First-principles data

[r2SCAN] NaBaCdBi (F4̄3m) (remark: doubtful: two programs disagree under PBEsol): volume of the unit cell (Z = 4) = 544.7 Å³
[MACE-MPA-0 (machine-learned potential)] Cd₃Zn₂SSe₄ (R3m): unit cell volume (hexagonal axes) = 802.3 Å³, number of formula units Z = 3
[r²SCAN+D4] LiLuCl4 (I41/a): unit cell volume = 517.7 Å³, number of formula units Z = 4
[PBE+D3] Cd (P6/mmm): volume of the unit cell (3 atoms) = 66.92 Å³, volume per atom = 22.31 Å³
[PBEsol] Mg₃VIr₄ (R3̄m): unit cell volume (hexagonal axes) = 341.7 Å³, number of formula units Z = 3, volume per atom = 14.24 Å³
[MS-B86bl] Mo₂CuC (P6₃/mmc): unit cell volume = 102.4 Å³, number of formula units Z = 2, volume per atom = 12.79 Å³
[PBE+U] NaMn2TlF7 (Imm2): volume of the unit cell (Z = 4) = 667.0 Å³, volume per atom = 15.16 Å³
[HSE06] kotoite-type Cd₃(BO₃)₂: volume of the unit cell (Z = 2) = 260.3 Å³
[PBEsol] ThSbTe₂ (Cmcm): volume of the unit cell = 484.3 Å³, number of formula units Z = 4
[PBEsol] B2 YZn (Pm3̄m): unit cell volume (Z = 1) = 43.67 Å³, volume per atom = 21.83 Å³
[r²SCAN+U] LiNiVO₄ (Imma): unit-cell volume (Z = 4) = 275.0 Å³
[r2SCAN] HfZr₂Cu (P4/mmm): volume of the unit cell = 79.94 Å³, number of atoms in the cell = 4
[PBEsol] Al₅P₂AsSb₂ (R3m): conventional cell volume (hexagonal axes) = 728.6 Å³, number of atoms in the cell = 30
[rVV10] C₅H₄I₂OS₂ (C2/c): volume of the conventional unit cell (Z = 4) = 892.5 Å³
[HSE06] Y₂Pd₂In (P4/mbm): unit-cell volume = 220.7 Å³, number of formula units Z = 2
[r2SCAN] kesterite Cu₂CdGeSe₄ (I4̄): volume of the conventional unit cell = 370.8 Å³, number of atoms in the cell = 16, volume per atom = 23.18 Å³
[r²SCAN+rVV10] Mg₂AuInTe₄ (I4̄2m): conventional cell volume = 529.0 Å³, number of atoms in the cell = 16, volume per atom = 33.06 Å³
[PBE] GeTe (Pnma): unit cell volume (Z = 4) = 232.3 Å³
[r2SCAN] CsSb2F7 (C2/c): volume of the conventional unit cell = 732.4 Å³, number of atoms in the cell = 40
[r2SCAN] CaHgF₃ (R3c): unit cell volume (hexagonal axes) = 495.5 Å³, number of formula units Z = 6
[PBEsol] Hg₃Cd₃SeTe₅ (P3m1): unit cell volume (12 atoms) = 400.6 Å³, volume per atom = 33.38 Å³
[r2SCAN] 2H-ZnSe: conventional cell volume = 91.02 Å³, number of formula units Z = 2
[HSE06] BaZn₂Si (R3̄m): volume of the conventional unit cell (hexagonal axes) = 288.6 Å³, number of formula units Z = 3, volume per atom = 24.05 Å³
[HSE06] In₅Ga₂P₃Sb₄ (R3m): unit cell volume (hexagonal axes) = 1233 Å³, number of atoms in the cell = 42, volume per atom = 29.36 Å³
[r2SCAN] Co (Fm-3m): conventional cell volume (4 atoms) = 43.45 Å³, volume per atom = 10.86 Å³
[PET-MAD-S 1.6 (machine-learned potential)] Rh₂Sn₃ (P6₃/mmc): volume of the unit cell = 204.2 Å³, number of atoms in the cell = 10
[r2SCAN] Mn₂RhPd (Cmmm): unit-cell volume = 114.3 Å³, number of atoms in the cell = 8
[PBEsol] Al₃P₂As (P3m1): unit cell volume (6 atoms) = 127.3 Å³
[PBE] MgZnO₂ (R3̄m): unit cell volume (hexagonal axes) = 118.7 Å³, number of formula units Z = 3
[r2SCAN] Cs₂TeO₄ (Pnma): cell volume = 668.9 Å³, number of formula units Z = 4
[vdW-DF3-opt2] BaSn2As2 (R-3m): unit cell volume (hexagonal axes, 15 atoms) = 444.1 Å³
[MS2] cubic K2SiF6 (Fm-3m): unit cell volume (36 atoms) = 526.5 Å³